Computed values

DFT (PBE) gives PbSeO3 (space group P21/m) a unit cell volume of 169.0 Å³ and a number of atoms in the cell of 10.
MACE-MPA-0 (machine-learned potential) gives Zn2SnO4 (space group Pbam) a cell volume (14 atoms) of 169.4 Å³.
BLYP gives MgIr4Zn2Ga (space group P4/mmm) a volume of the conventional unit cell (Z = 1) of 120.1 Å³.
AM05 predicts that GaIn4P2As3 (space group I-4m2) has a cell volume V of 520.5 Å³ and a number of atoms in the cell of 20.
PET-OMat-S (machine-learned potential) predicts that In2GaAlAs2P2 (space group Pmm2) has a conventional cell volume of 399.1 Å³ and a number of formula units Z of 2.
r2SCAN meta-GGA gives double perovskite Sr2YbRuO6 a conventional cell volume (20 atoms) of 267.8 Å³ and a volume per atom of 13.39 Å³.
r2SCAN meta-GGA predicts that Y2TiNbSi2 (space group P-4m2) has a unit cell volume (6 atoms) of 124.1 Å³.
r2SCAN meta-GGA predicts that Rh2ZnGe (space group Fm-3m) has a cell volume V of 215.4 Å³ and a number of formula units Z of 4.
DFT (PBEsol) gives HfNb (space group C2/m) a volume of the unit cell of 312.8 Å³ and a number of atoms in the cell of 16.
DFT (PBEsol) predicts that In2GaAl2N5 (space group I-4m2) has a unit cell volume of 249.9 Å³ and a number of formula units Z of 2.
r2SCAN meta-GGA predicts that TiMo3 (space group Cmmm) has a unit cell volume (8 atoms) of 126.2 Å³.
DFT (PBEsol) gives Cu2FeGeSe4 (space group Pmn21) (remark: not the ground state) a conventional cell volume (Z = 2) of 337.8 Å³.
WC gives WTaSTe3 (space group Pm) a unit cell volume of 285.9 Å³ and a number of atoms in the cell of 12.
r2SCAN meta-GGA gives Ca5Cu2 (space group C2/c) a cell volume V (28 atoms) of 872.8 Å³.
r2SCAN meta-GGA gives Fe3Ni4Ga (space group I4/mmm) a unit cell volume (16 atoms) of 182.9 Å³.
r2SCAN+rVV10 gives Ni3In2Sn (space group R32) a cell volume (hexagonal axes) of 610.9 Å³, a number of atoms in the cell of 36 and a volume per atom of 16.97 Å³.